Calculated properties

CsCrP2S7 (C2); r2SCAN; vibrational entropy S$_{vib}$ at T = 50 K: 52 J/(mol K); vibrational entropy S$_{vib}$ at T = 100 K: 120 J/(mol K); vibrational entropy S$_{vib}$ at T = 200 K: 236 J/(mol K); vibrational entropy S$_{vib}$ at T = 298 K: 324 J/(mol K); vibrational entropy S$_{vib}$ at T = 600 K: 499 J/(mol K); vibrational entropy S$_{vib}$ at T = 1000 K: 636 J/(mol K)
Cu$_4$Si$_4$Y$_3$ (#71); r2SCAN; vibrational entropy S$_{vib}$ at T = 50 K: 24 J/(mol K); vibrational entropy S$_{vib}$ at T = 100 K: 96 J/(mol K); vibrational entropy S$_{vib}$ at T = 200 K: 230 J/(mol K); vibrational entropy S$_{vib}$ at T = 298 K: 327 J/(mol K); vibrational entropy S$_{vib}$ at T = 600 K: 509 J/(mol K); vibrational entropy S$_{vib}$ at T = 1000 K: 648 J/(mol K)
Mg4TeSe3 (R3m); r2SCAN+rVV10; vibrational entropy S$_{vib}$ at T = 50 K: 37.6 J/(mol K); vibrational entropy S$_{vib}$ at T = 100 K: 97.6 J/(mol K); vibrational entropy S$_{vib}$ at T = 200 K: 198.4 J/(mol K); vibrational entropy S$_{vib}$ at T = 298 K: 268.8 J/(mol K); vibrational entropy S$_{vib}$ at T = 600 K: 402.4 J/(mol K); vibrational entropy S$_{vib}$ at T = 1000 K: 503.2 J/(mol K)
ordered Ga$_{0.875}$Al$_{0.125}$Sb (#216); r2SCAN+rVV10; vibrational entropy S$_{vib}$ at T = 50 K: 11.0 J/(mol K); vibrational entropy S$_{vib}$ at T = 100 K: 28.6 J/(mol K); vibrational entropy S$_{vib}$ at T = 200 K: 55.8 J/(mol K); vibrational entropy S$_{vib}$ at T = 298 K: 74.2 J/(mol K); vibrational entropy S$_{vib}$ at T = 600 K: 108.0 J/(mol K); vibrational entropy S$_{vib}$ at T = 1000 K: 133.2 J/(mol K)
AuInSe2 (I-42m); r2SCAN+rVV10; vibrational entropy S$_{vib}$ at T = 50 K: 38.8 J/(mol K); vibrational entropy S$_{vib}$ at T = 100 K: 80.8 J/(mol K); vibrational entropy S$_{vib}$ at T = 200 K: 138.8 J/(mol K); vibrational entropy S$_{vib}$ at T = 298 K: 176.4 J/(mol K); vibrational entropy S$_{vib}$ at T = 600 K: 244.8 J/(mol K); vibrational entropy S$_{vib}$ at T = 1000 K: 295.6 J/(mol K)
F$_7$LiSb$_2$ (#62); r2SCAN+rVV10; vibrational entropy S$_{vib}$ at T = 50 K: 31 J/(mol K); vibrational entropy S$_{vib}$ at T = 100 K: 88 J/(mol K); vibrational entropy S$_{vib}$ at T = 200 K: 191 J/(mol K); vibrational entropy S$_{vib}$ at T = 298 K: 271 J/(mol K); vibrational entropy S$_{vib}$ at T = 600 K: 430 J/(mol K); vibrational entropy S$_{vib}$ at T = 1000 K: 554 J/(mol K)
Li$_2$O$_6$PaW (#2); r2SCAN; vibrational entropy S$_{vib}$ at T = 50 K: 14 J/(mol K); vibrational entropy S$_{vib}$ at T = 100 K: 50 J/(mol K); vibrational entropy S$_{vib}$ at T = 200 K: 132 J/(mol K); vibrational entropy S$_{vib}$ at T = 298 K: 203 J/(mol K); vibrational entropy S$_{vib}$ at T = 600 K: 356 J/(mol K); vibrational entropy S$_{vib}$ at T = 1000 K: 479 J/(mol K)
monoclinic C$_5$Nb$_6$; r2SCAN; vibrational entropy S$_{vib}$ at T = 50 K: 6 J/(mol K); vibrational entropy S$_{vib}$ at T = 100 K: 38 J/(mol K); vibrational entropy S$_{vib}$ at T = 200 K: 120 J/(mol K); vibrational entropy S$_{vib}$ at T = 298 K: 191 J/(mol K); vibrational entropy S$_{vib}$ at T = 600 K: 353 J/(mol K); vibrational entropy S$_{vib}$ at T = 1000 K: 486 J/(mol K)
hexagonal lanthanum oxysulfide (La2O2S); r2SCAN; vibrational entropy S$_{vib}$ at T = 50 K: 9.5 J/(mol K); vibrational entropy S$_{vib}$ at T = 100 K: 37.5 J/(mol K); vibrational entropy S$_{vib}$ at T = 200 K: 92.5 J/(mol K); vibrational entropy S$_{vib}$ at T = 298 K: 134.0 J/(mol K); vibrational entropy S$_{vib}$ at T = 600 K: 215.5 J/(mol K); vibrational entropy S$_{vib}$ at T = 1000 K: 277.5 J/(mol K)
Cu$_2$O$_5$Pr$_2$ (#55); r2SCAN; vibrational entropy S$_{vib}$ at T = 50 K: 15.3 J/(mol K); vibrational entropy S$_{vib}$ at T = 100 K: 56.7 J/(mol K); vibrational entropy S$_{vib}$ at T = 200 K: 143.1 J/(mol K); vibrational entropy S$_{vib}$ at T = 298 K: 212.4 J/(mol K); vibrational entropy S$_{vib}$ at T = 600 K: 353.7 J/(mol K); vibrational entropy S$_{vib}$ at T = 1000 K: 465.3 J/(mol K)
magnesite (MgCO3) (R-3c); r2SCAN; vibrational entropy S$_{vib}$ at T = 50 K: 1.5 J/(mol K); vibrational entropy S$_{vib}$ at T = 100 K: 10.0 J/(mol K); vibrational entropy S$_{vib}$ at T = 200 K: 38.0 J/(mol K); vibrational entropy S$_{vib}$ at T = 298 K: 64.0 J/(mol K); vibrational entropy S$_{vib}$ at T = 600 K: 126.0 J/(mol K); vibrational entropy S$_{vib}$ at T = 1000 K: 181.5 J/(mol K) [experiment: standard entropy = 65.7 J/(mol K) (298 K)]
Cu$_6$S$_8$TaV (#115); r2SCAN; vibrational entropy S$_{vib}$ at T = 50 K: 51 J/(mol K); vibrational entropy S$_{vib}$ at T = 100 K: 152 J/(mol K); vibrational entropy S$_{vib}$ at T = 200 K: 334 J/(mol K); vibrational entropy S$_{vib}$ at T = 298 K: 470 J/(mol K); vibrational entropy S$_{vib}$ at T = 600 K: 731 J/(mol K); vibrational entropy S$_{vib}$ at T = 1000 K: 931 J/(mol K)